Simulation summary

Within the learned potential PET-OMATPES, at its own relaxed structure and not DFT's, Ni3Pt4Al5 in P-3m1 is found to have an equilibrium volume V0 from a machine-learned potential of 13.37 Å3/atom, a MLIP formation energy of -0.797 eV per atom and an energy relative to competing phases (MLIP) of 88 meV per atom.
Within the learned potential PET-MAD, at its own relaxed structure and not DFT's, NaBe2BO3F2 in C2 is found to have an equilibrium volume V0 from a machine-learned potential of 10.14 Å3/atom, a MLIP formation energy of -2.994 eV per atom and an energy relative to competing phases (MLIP) of 48 meV per atom.
Within the learned potential PET-MAD, at its own relaxed structure and not DFT's, RbPd3Pb2 in P6/mmm is found to have an equilibrium volume V0 from a machine-learned potential of 23.84 Å3/atom, a MLIP formation energy of -0.256 eV per atom and an energy relative to competing phases (MLIP) of 83 meV per atom.